## C14H12ClNO2 (P-1)
r²SCAN+rVV10 results
per-atom electron population of the occupied C(2p) states: 2.7
mean energy of the filled carbon 2p states measured from the valence band edge: -4.98 eV
per-atom electron population of the occupied H(1s) states: 0.7
mean energy of the filled hydrogen 1s states measured from the valence band edge: -5.90 eV
per-atom electron population of the occupied O(2p) states: 4.4
mean energy of the filled oxygen 2p states measured from the valence band edge: -3.76 eV

## La6AuTe5 (#12)
r²SCAN+rVV10 results
per-atom electron population of the occupied La(5d) states: 2.2
mean energy of the filled lanthanum 5d states measured from the Fermi level: -2.66 eV
per-atom electron population of the occupied La(4f) states: 0.2
mean energy of the filled lanthanum 4f states measured from the Fermi level: -2.35 eV
per-atom electron population of the occupied Au(5d) states: 9.4
mean energy of the filled gold 5d states measured from the Fermi level: -4.98 eV

## Zn12Al17 (#217)
DFT (r2SCAN) results
per-atom electron population of the occupied Zn(3d) states: 9.9
mean energy of the filled zinc 3d states measured from the Fermi level: -8.10 eV
per-atom electron population of the occupied Al(3p) states: 2.5
mean energy of the filled aluminum 3p states measured from the Fermi level: -4.53 eV

## La2YAg3 (#123)
DFT (r2SCAN) results
per-atom electron population of the occupied La(5d) states: 2.3
mean energy of the filled lanthanum 5d states measured from the Fermi level: -1.69 eV
per-atom electron population of the occupied La(4f) states: 0.1
mean energy of the filled lanthanum 4f states measured from the Fermi level: -1.45 eV
per-atom electron population of the occupied Y(4d) states: 2.1
mean energy of the filled yttrium 4d states measured from the Fermi level: -1.90 eV

## C7H10N2O (#29)
r²SCAN+rVV10 results
per-atom electron population of the occupied N(2p) states: 3.7
mean energy of the filled nitrogen 2p states measured from the valence band edge: -4.85 eV

## Sc4Rh2Pd3 (#164)
DFT (r2SCAN) results
per-atom electron population of the occupied Sc(3d) states: 1.7
mean energy of the filled scandium 3d states measured from the Fermi level: -2.59 eV
per-atom electron population of the occupied Rh(4d) states: 8.5
mean energy of the filled rhodium 4d states measured from the Fermi level: -2.64 eV
per-atom electron population of the occupied Pd(4d) states: 9.3
mean energy of the filled palladium 4d states measured from the Fermi level: -3.43 eV

## CaCo4Sn2Ge4 (I-42m)
DFT (r2SCAN) results
per-atom electron population of the occupied Ge(4s) states: 1.5
mean energy of the filled germanium 4s states measured from the Fermi level: -9.02 eV
per-atom electron population of the occupied Ge(4p) states: 2.9
mean energy of the filled germanium 4p states measured from the Fermi level: -3.72 eV

## Ca3Pd4Sb2 (#12)
DFT (r2SCAN) results
per-atom electron population of the occupied Pd(4d) states: 9.5
mean energy of the filled palladium 4d states measured from the Fermi level: -2.96 eV
per-atom electron population of the occupied Sb(5s) states: 1.7
mean energy of the filled antimony 5s states measured from the Fermi level: -9.79 eV
per-atom electron population of the occupied Sb(5p) states: 4.1
mean energy of the filled antimony 5p states measured from the Fermi level: -3.17 eV

## Ti6AuSb2 (#189)
DFT (r2SCAN) results
per-atom electron population of the occupied Sb(5p) states: 3.8
mean energy of the filled antimony 5p states measured from the Fermi level: -3.85 eV

## Rb2PoS3 (P21/c)
r²SCAN+rVV10 results
per-atom electron population of the occupied Rb(4p) states: 6.0
mean energy of the filled rubidium 4p states measured from the valence band edge: -9.61 eV
per-atom electron population of the occupied Po(6p) states: 3.0
per-atom electron population of the occupied S(3p) states: 4.9
mean energy of the filled sulfur 3p states measured from the valence band edge: -1.04 eV

## La2Ir3AgGe4 (#115)
DFT (r2SCAN) results
per-atom electron population of the occupied Ag(4d) states: 9.7
mean energy of the filled silver 4d states measured from the Fermi level: -5.61 eV
per-atom electron population of the occupied Ge(4s) states: 1.4
mean energy of the filled germanium 4s states measured from the Fermi level: -9.14 eV
per-atom electron population of the occupied Ge(4p) states: 2.8
mean energy of the filled germanium 4p states measured from the Fermi level: -3.57 eV

## TlAcI (R-3m)
r²SCAN+rVV10 results
per-atom electron population of the occupied I(5p) states: 5.2
mean energy of the filled iodine 5p states measured from the valence band edge: -4.10 eV

## C14H16CuN2O6 (#2)
r²SCAN+rVV10 results
per-atom electron population of the occupied N(2p) states: 3.6
mean energy of the filled nitrogen 2p states measured from the valence band edge: -5.37 eV
per-atom electron population of the occupied H(1s) states: 0.6
mean energy of the filled hydrogen 1s states measured from the valence band edge: -6.19 eV
per-atom electron population of the occupied Cu(3d) states: 9.3
mean energy of the filled copper 3d states measured from the valence band edge: -2.18 eV

## Rb2MnU2Se6 (#12)
r²SCAN+rVV10 results
per-atom electron population of the occupied Rb(4p) states: 6.0
mean energy of the filled rubidium 4p states measured from the Fermi level: -11.78 eV
per-atom electron population of the occupied Mn(3d) states: 5.3
mean energy of the filled manganese 3d states measured from the Fermi level: -3.67 eV
per-atom electron population of the occupied U(6d) states: 2.4
per-atom electron population of the occupied U(5f) states: 2.9

## Sr2PdPt3Sn4 (#115)
DFT (r2SCAN) results
per-atom electron population of the occupied Pd(4d) states: 9.4
mean energy of the filled palladium 4d states measured from the Fermi level: -3.19 eV
per-atom electron population of the occupied Pt(5d) states: 9.1
mean energy of the filled platinum 5d states measured from the Fermi level: -3.47 eV
per-atom electron population of the occupied Sn(5s) states: 1.5
mean energy of the filled tin 5s states measured from the Fermi level: -7.72 eV

## CePd2Al3 (#191)
DFT (r2SCAN) results
per-atom electron population of the occupied Al(3p) states: 2.2
mean energy of the filled aluminum 3p states measured from the Fermi level: -3.09 eV

## Ca2Pt4ZnSi3 (P-4m2)
DFT (r2SCAN) results
per-atom electron population of the occupied Pt(5d) states: 9.1
mean energy of the filled platinum 5d states measured from the Fermi level: -4.13 eV
per-atom electron population of the occupied Zn(3d) states: 10
mean energy of the filled zinc 3d states measured from the Fermi level: -7.62 eV
per-atom electron population of the occupied Si(3p) states: 3.1
mean energy of the filled silicon 3p states measured from the Fermi level: -4.01 eV

## FePdTeO6 (#102)
r²SCAN+U results
per-atom electron population of the occupied Te(5p) states: 1.3
mean energy of the filled tellurium 5p states measured from the valence band edge: -7.08 eV
per-atom electron population of the occupied O(2p) states: 5.0
mean energy of the filled oxygen 2p states measured from the valence band edge: -4.29 eV

## Ba4PuRu3O12 (#166)
r²SCAN+U results
per-atom electron population of the occupied Ba(5p) states: 5.9
mean energy of the filled barium 5p states measured from the Fermi level: -12.62 eV
per-atom electron population of the occupied Pu(6d) states: 1.6
mean energy of the filled plutonium 6d states measured from the Fermi level: -4.40 eV
per-atom electron population of the occupied Pu(5f) states: 4.8
mean energy of the filled plutonium 5f states measured from the Fermi level: -2.16 eV

## Na2AcPaSe4 (P2/m)
r²SCAN+rVV10 results
per-atom electron population of the occupied Se(4p) states: 4.7
mean energy of the filled selenium 4p states measured from the Fermi level: -3.82 eV

## AgAsSe (#62)
r²SCAN+rVV10 results
per-atom electron population of the occupied Ag(4d) states: 9.8
mean energy of the filled silver 4d states measured from the Fermi level: -4.28 eV
per-atom electron population of the occupied As(4s) states: 1.7
mean energy of the filled arsenic 4s states measured from the Fermi level: -11.62 eV
per-atom electron population of the occupied As(4p) states: 3.2
per-atom electron population of the occupied Se(4p) states: 4.6

## Mn3Cr3Te2O16 (#1)
r²SCAN+U results
per-atom electron population of the occupied Te(5p) states: 1.2
mean energy of the filled tellurium 5p states measured from the valence band edge: -7.16 eV
per-atom electron population of the occupied O(2p) states: 5.0
mean energy of the filled oxygen 2p states measured from the valence band edge: -4.13 eV

## Cs3Sr2UO6 (#12)
r²SCAN+U results
per-atom electron population of the occupied O(2p) states: 5.1
mean energy of the filled oxygen 2p states measured from the valence band edge: -2.48 eV

## C28H40B2N8Ni (#2)
r²SCAN+rVV10 results
per-atom electron population of the occupied B(2p) states: 1.7
mean energy of the filled boron 2p states measured from the valence band edge: -4.64 eV
per-atom electron population of the occupied C(2p) states: 3.0
mean energy of the filled carbon 2p states measured from the valence band edge: -4.76 eV

## BaSiH6 (R-3m)
DFT (r2SCAN) results
per-atom electron population of the occupied Ba(5p) states: 6.0
mean energy of the filled barium 5p states measured from the valence band edge: -12.00 eV
per-atom electron population of the occupied Si(3p) states: 2.7
mean energy of the filled silicon 3p states measured from the valence band edge: -3.86 eV
per-atom electron population of the occupied H(1s) states: 1.3
mean energy of the filled hydrogen 1s states measured from the valence band edge: -2.57 eV

## Y3Ag3Bi4 (I-43d)
r²SCAN+rVV10 results
per-atom electron population of the occupied Y(4d) states: 2.0
mean energy of the filled yttrium 4d states measured from the valence band edge: -2.18 eV
per-atom electron population of the occupied Ag(4d) states: 9.7
mean energy of the filled silver 4d states measured from the valence band edge: -5.47 eV
per-atom electron population of the occupied Bi(6s) states: 1.7
mean energy of the filled bismuth 6s states measured from the valence band edge: -10.93 eV

## Y5Cu2Au3Al15 (#107)
DFT (r2SCAN) results
per-atom electron population of the occupied Y(4d) states: 2.2
mean energy of the filled yttrium 4d states measured from the Fermi level: -2.25 eV
per-atom electron population of the occupied Cu(3d) states: 9.7
mean energy of the filled copper 3d states measured from the Fermi level: -3.94 eV
per-atom electron population of the occupied Au(5d) states: 9.5
mean energy of the filled gold 5d states measured from the Fermi level: -6.01 eV

## Ni4Zn (#166)
DFT (r2SCAN) results
per-atom electron population of the occupied Ni(3d) states: 8.8
mean energy of the filled nickel 3d states measured from the Fermi level: -2.25 eV
per-atom electron population of the occupied Zn(3d) states: 10
mean energy of the filled zinc 3d states measured from the Fermi level: -8.01 eV

## AgTeSeO6 (#163)
DFT (r2SCAN) results
per-atom electron population of the occupied Ag(4d) states: 9.8
mean energy of the filled silver 4d states measured from the Fermi level: -1.92 eV
per-atom electron population of the occupied Te(5s) states: 0.8
mean energy of the filled tellurium 5s states measured from the Fermi level: -11.38 eV
per-atom electron population of the occupied Te(5p) states: 1.3
mean energy of the filled tellurium 5p states measured from the Fermi level: -7.11 eV

## CsNaMgI4 (#11)
r²SCAN+rVV10 results
per-atom electron population of the occupied Cs(5p) states: 6.0
mean energy of the filled cesium 5p states measured from the valence band edge: -7.36 eV
per-atom electron population of the occupied I(5p) states: 5.7
mean energy of the filled iodine 5p states measured from the valence band edge: -1.13 eV

## Pb3Ga3Ge2SbO14 (#150)
DFT (r2SCAN) results
per-atom electron population of the occupied Sb(5s) states: 0.7
mean energy of the filled antimony 5s states measured from the valence band edge: -8.24 eV
per-atom electron population of the occupied Sb(5p) states: 1.0
mean energy of the filled antimony 5p states measured from the valence band edge: -4.78 eV
per-atom electron population of the occupied O(2p) states: 5.0
mean energy of the filled oxygen 2p states measured from the valence band edge: -2.67 eV

## Ba4IrO6 (R-3c)
DFT (r2SCAN) results
per-atom electron population of the occupied Ba(5p) states: 5.8
mean energy of the filled barium 5p states measured from the valence band edge: -12.24 eV
per-atom electron population of the occupied Ir(5d) states: 6.8
mean energy of the filled iridium 5d states measured from the valence band edge: -3.31 eV
per-atom electron population of the occupied O(2p) states: 5.1
mean energy of the filled oxygen 2p states measured from the valence band edge: -3.01 eV